First-principles data

PET-MAD-S 1.6 (machine-learned potential) run on Rb3WS4 (rubidium tungsten sulfide) [I-43m] finished: bulk modulus = 14 GPa
r²SCAN+rVV10 run on NaSrAg2Te4 (sodium strontium silver telluride) [I4mm] finished: field gradient Vzz (Na) = 0.39 ×10²¹ V/m², field gradient's asymmetry (Na) = 0.00, quadrupole coupling size (Na) = 0.991 MHz, highest NQR line (Na) = 0.495 MHz, field gradient Vzz (Ag) = 3.48 ×10²¹ V/m², field gradient's asymmetry (Ag) = 0.67
r2SCAN run on Zr3Zn2O (zirconium zinc oxide) [P4_132], (111)-oriented surface finished: surface energy = 1.70 J/m2
r2SCAN run on Sr2Ir4AlSi3 [P-4m2], (001) surface, ending in half a plane of Sr over Ir finished: work function = 2.47 eV
HSE06 run on Ti4Ga3Hg [I4/mmm], on the lattice of Ti4Cu3Hg finished: calculated band gap = 0.00 eV
r2SCAN run on Zr6ON5 [P63/mcm] finished: volume = 12.3 Å³/atom
r2SCAN run on A15 AuTa3 finished: field gradient Vzz (Ta) = 5.37 ×10²¹ V/m², field gradient's asymmetry (Ta) = 0.00, quadrupole coupling size (Ta) = 411 MHz, highest NQR line (Ta) = 88.1 MHz, field gradient Vzz (Au) = 0.00 ×10²¹ V/m²
r²SCAN+rVV10 run on C5H9NS2 [P-1] finished: elastic constant (C45) = -0.1 GPa, elastic constant (C46) = -3.0 GPa, elastic constant (C56) = -0.8 GPa
r²SCAN+U run on NbNi3O16P4 [Pm] finished: states at the Fermi level per eV per atom of its element (Ni 3d) = 0.14, states at the Fermi level per eV per atom of its element (Nb 4d) = 0.007, states at the Fermi level per eV per atom of its element (P 3p) = 0.004, states at the Fermi level per eV per atom of its element (O 2p) = 0.11
r²SCAN+rVV10 run on trigonal Ba5Ta4O15(0001)/hexagonal MoSe2(0001) finished: work of separation = 0.383 J/m², shortest distance across = 3.47 Å, interface dipole = -0.419 eV
r2SCAN run on Ni2RhInB (nickel rhodium indium boride) [P4/mmm] finished: interband ε2 (0.5 eV) = 23, interband ε2 (0.75 eV) = 20, interband ε2 (1 eV) = 27, interband ε2 (1.25 eV) = 33, interband ε2 (1.5 eV) = 27, interband ε2 (2 eV) = 15
r2SCAN run on Ca2Ac3NpN6 (calcium actinium neptunium nitride) [P-1] finished: calculated least direct gap = 0.08 eV, calculated band gap with spin-orbit coupling = 0.00 eV
r2SCAN run on YbCu4Ga8 intermetallic [I4/mmm] finished: states at the Fermi level = 0.28 per eV per atom
r2SCAN run on CaLa2PdPt2Sn3 [Amm2] finished: states at the Fermi level = 0.35 per eV per atom
HSE06 run on monoclinic zirconium(IV) oxide [P2_1/c], complex formed by a Ta-for-Zr substitution and an Y-for-Zr substitution finished: net spin moment (charge +1) = 1 μB, net spin moment (charge 0) = 0 μB, net spin moment (charge -1) = 1 μB
PET-OMat-S (machine-learned potential) run on NbNi intermetallic [P4/nmm] finished: volume = 14.7 Å³/atom
r²SCAN+rVV10 run on Ba2YGaTe5 (barium yttrium gallium telluride) [Cmc2_1], (010)-oriented surface finished: surface ionization energy = 4.99 eV
r2SCAN run on YMgAu2Ga2 intermetallic [P-3m1] finished: volume = 19.2 Å³/atom
r²SCAN+rVV10 run on Li5Sn2Bi intermetallic [I4/mmm] finished: bulk modulus = 36 GPa
G₀W₀@PBE run on Cs2Hg6S7 (cesium mercury sulfide) [P4_2nm], geometry: r2SCAN-rVV10 finished: calculated band gap = 1.46 eV; vs experiment: band gap 1.64 eV (direct)
r2SCAN run on CCe2N2O2 [P6_3/mmc] finished: electron density of states mass = 9.5 m_e, effective density of conduction states at 300 K = 7.3e+20 per cm³, distance to the next conduction band of its spin = 0.00 eV, hole density of states mass = 38 m_e, effective density of valence states at 300 K = 5.9e+21 per cm³, distance to the next valence band of its spin = 0.00 eV
WC run on CsCl-type MnPd, -2% (111) biaxial strain (remark: not the ground state; doubtful) finished: mean Fermi velocity = 4.834 10⁵ m/s
rev-vdW-DF2 run on Ta5Al intermetallic [Cmmm] finished: calculated band gap = 0.00 eV
r2SCAN run on GaTaO4 [Pnc2], at 300 K finished: lattice thermal conductivity within one 100 nm grain (a) = 5.1 W/(m K), lattice thermal conductivity within one 100 nm grain (b) = 4.8 W/(m K), lattice thermal conductivity within one 100 nm grain (c) = 3.4 W/(m K)
r2SCAN run on Mn2MoN3 (manganese molybdenum nitride) [Cm] finished: density = 5.60 g/cm³, energy above competing phases = 99 meV/atom, cohesive energy = 4.94 eV/atom
r2SCAN run on Ca3ZnAl3Si2 [P-62m] finished: formation energy = -0.43 eV/atom
r2SCAN run on La2Cu3InGe4 (lanthanum copper indium germanide) [P-4m2] finished: absorption of a small sphere in water (400 to 700 nm) = 13 μm²/μm³, absorption of a small sphere in water (700 to 1350 nm) = 4.9 μm²/μm³
r2SCAN run on SrCa2Zn4 [Immm] finished: width of the hyperbolic range of photon energy = 0.00 eV, chroma C* = 4, lightness L* = 87.5, redness a* = 3, yellowness b* = 3, least plasma energy over polarisations = 4.21 eV
r2SCAN run on SrY3Al8 [R3m] finished: mean Bader basin volume (Sr) = 18.2 Å³, mean Bader basin volume (Y) = 17.6 Å³, mean Bader basin volume (Al) = 22.5 Å³
r²SCAN+rVV10 run on hexagonal Ti2AlN(0001)/tetragonal Ca2ZnN2(001) finished: shortest distance across = 2.00 Å, interface dipole = 2.88 eV
r²SCAN+rVV10 run on C14H12Ag2N8S2 [Aea2] finished: gap slope with pressure = -22.5 meV/GPa, calculated gap slope with log volume = 0.26 eV, calculated least direct gap slope with log volume = 0.23 eV, hydrostatic bulk modulus = 11.6 GPa
HSE06 run on Ag2MgSnS4 (silver magnesium tin sulfide) [P-42m], Al-for-Mg substitution (remark: further charges may be stable) finished: transition level above valence band (+1/0) = 1.55 eV, transition level below conduction band (+1/0) = 0.04 eV